zinc oxide (ZnO) [Pnma, No. 62] by r2SCAN+D3(BJ)-ATM → cell volume V 191.1 Å³, number of atoms in the cell 16, volume per atom 11.95 Å³
SrS2 [Immm] by LDA → unit cell volume 149.0 Å³, number of atoms in the cell 6, volume per atom 24.83 Å³
Li4HfS4 [I-42m] by OFR2 → cell volume V (18 atoms) 378.8 Å³
Rh3Ni [I4/mmm, No. 139] by GGA-PBEsol → cell volume (8 atoms) 102.5 Å³
CrZrSe3F [C2/m, No. 12] by r2SCAN+rVV10 → unit cell volume (144 atoms) 3020 Å³
VNbWRu3 [P4mm, No. 99] by GGA-PBEsol → cell volume V 86.54 Å³, number of formula units Z 1
SbOF [P212121] by r2SCAN+rVV10 → cell volume (12 atoms) 194.9 Å³
Mg2AgGaTe4 [I-42m, No. 121] by TM → cell volume V (Z = 2) 503.6 Å³